Computed values

hybrid DFT (HSE06) predicts that ordered Ga0.75Al0.25P (P-43m) has a calculated minimum vertical gap between the valence and conduction bands of 2.33 eV, a density of 3.66 g cm⁻³ and a formation energy with respect to competing phases of 4 meV/atom.